DFT results

r²SCAN+SOC gives Rh2Al2Sn (space group P-3m1, #164) a volume of 16.7 Å³ per atom.

HISS gives Ti2Nb2Ru (space group R-3m, #166) a volume of 16.3 Å³ per atom.

CHGNet 0.3.0 (machine-learned potential) gives Pt8NiPd (space group P4/m, #83) (+0.8% biaxial strain parallel to (001)) a volume of 15.3 Å³ per atom.

DFT (r2SCAN) gives PtZnC4N4 (space group P42/mcm) a volume of 19.3 Å³ per atom.